Calculated properties

trigonal Th2NAsO (P3m1, no. 156), +1.5% equibiaxial strain in (0001) / r²SCAN / lowest zone-center optical phonon frequency (negative if imaginary): 88.62 cm⁻¹ / direction-averaged optical dielectric constant: 8.501 / mean long-wavelength refractive index: 2.916
triclinic Cs-Hg compound CsHg (P-1, no. 2) / MACE-MPA-0 (machine-learned potential) / mean atomic volume: 52.1 Å³ per atom